Simulation summary

Within GGA-PBEsol, holmium cobaltite (HoCoO3) (Pnma) (remark: 4f levels left out) is found to have a calculated smallest direct gap of 0.32 eV.